Computed values

Task: estimate the r2SCAN result for the (110) β-barium orthotitanate surface.
Answer: γ_surf 0.7 J/m2

Task: estimate the HSE06 + spin-orbit coupling result for n-type conduction in Ag₃SiF₇ [Cm].
Answer: maximum PF/τ at 300 K 3.3 ×10¹⁰ W/(m K² s), maximum PF/τ at 600 K 9.0 ×10¹⁰ W/(m K² s) and maximum PF/τ at 900 K 16 ×10¹⁰ W/(m K² s)

Task: estimate the r2SCAN result for palmierite-type strontium phosphate.
Answer: electron effective mass m* 0.48 m_0

Q: What does r2SCAN+rVV10 shifted to the HSE06 gap give for RbK3Br4 [Cmmm]?
A: The absorption threshold for vertical transitions at α = 1 μm⁻¹ is 5.63 eV, the calculated absorption onset relative to the band gap is 0.01 eV, the absorption threshold for vertical transitions at α = 10 μm⁻¹ is 6.38 eV, the absorption coefficient at 589 nm from direct transitions is 0.00 per μm and the theoretical maximum power conversion efficiency of a 0.5 μm thick solar cell from direct absorption is 0.0 %.

Q: What does PBEsol give for Ag₅Zn₃ [P2/m]?
A: The density of states N(E) averaged over approximately EF ± 0.2 eV is 0.243 states/eV per atom, the shear modulus (VRH average) is 32.91 GPa, the Hill-averaged Young's modulus is 90.07 GPa, the Poisson's ratio (Hill) is 0.368, the polycrystalline P-wave velocity is 4.015 km/s and the aggregate shear-wave velocity VS is 1.832 km/s.

Q: What does r2SCAN give for TiNb₂Bi [Cmcm]?
A: The absolute local spin moment on Ti including SOC is 0.84 μB.

Q: What does r2SCAN + spin-orbit coupling give for SrBiO₃ [C2/m] (remark: The undoped crystal's own electrons and holes change the coefficient by 10 μV/K or more up to 10¹⁸ per cm³ at 600 K and up to 10¹⁹ at 900 K, and the second set's often at heavier doping and lower temperature too. Those values, of which some even have their sign reversed, hang on the gap, and on giving electrons and holes the same relaxation time. r2SCAN usually makes a gap too narrow. HSE06 gives these bands a gap of 0.97 eV)?
A: The intrinsic Seebeck coefficient along the least conductive principal axis at 300 K is -676 μV K⁻¹, the intrinsic Seebeck coefficient along the least conductive principal axis at 600 K is -346 μV K⁻¹ and the intrinsic Seebeck coefficient along the least conductive principal axis at 900 K is -242 μV K⁻¹.

Task: estimate the optPBE-vdW result for ScZrRuCo [P4mm].
Answer: bulk modulus K 146 GPa

Q: What does r2SCAN+rVV10 with HSE06 band edges give for RuAl (100) (Pm3̄m)/LaOS (201) (Cmce) (remark: this method failed a lab check: a barrier's change between two metals on one substrate)?
A: The Schottky barrier to the conduction band is 0.90 eV and the Schottky barrier to the valence band is 1.61 eV.

Q: What does r2SCAN give for RbKAgH₃ [P2₁/m]?
A: The formation energy relative to the convex hull is 48 meV atom⁻¹, the atomization energy per atom is 2.05 eV per atom and the mass density is 2.80 g/cm^3.

Task: estimate the HSE06 result for pyrite-type PtP2 [Pa-3].
Answer: heat of formation -0.8 eV per atom

Task: estimate the r2SCAN+rVV10 result for K₂LiPuBr₆ [P2₁/c].
Answer: Js 0.19 T